Within r2SCAN+rVV10, Ca2Sc2Bi2As (I4/mmm) is found to have a σ_abs/V for a small spherical nanoparticle in water at λ = 400–700 nm of 12 μm²/μm³ and a σ_abs/V for a small spherical nanoparticle in water at λ = 700–1350 nm of 5.1 μm²/μm³.
Within HSE06, Zn5SeS4 (P3m1) is found to have an optical permittivity ε_opt of 5.28, an index of refraction of 2.30, a birefringence magnitude of 0.020, a reflectance in the transparent region below the gap of 0.155 and an electronic polarizability volume of 28.3 Å³ per formula unit.